First-principles data

TiCoRuAl (F-43m) | r²SCAN | constant-volume heat capacity at 50 K 8.4 J/(mol K) | constant-volume heat capacity at 100 K 39.2 J/(mol K) | constant-volume heat capacity at 200 K 75.2 J/(mol K) | constant-volume heat capacity at 298 K 87.6 J/(mol K) | constant-volume heat capacity at 600 K 96.4 J/(mol K) | constant-volume heat capacity at 1000 K 98.4 J/(mol K)
orthorhombic intermetallic Sr<sub>2</sub>MgIn<sub>3</sub> (Fmmm) | r²SCAN | distance to the convex hull 39 meV per atom | E<sub>coh</sub> 2.57 eV/atom | density of states at the Fermi energy 0.32 per eV per atom | unrenormalized Sommerfeld coefficient γ<sub>0</sub> 4.62 mJ/(mol K²) | density ρ 4.97 g/cm³
Fe2Co3, (0001) film, about 10 Å thick ({111} on the underlying cubic axes), with Ni for the outermost Fe | PBEsol+DMFT | Sommerfeld coefficient 55.75 mJ/(mol K²)
PdCuPO (P4/nmm) | PBEsol+DMFT | Sommerfeld coefficient 9.584 mJ/(mol K²)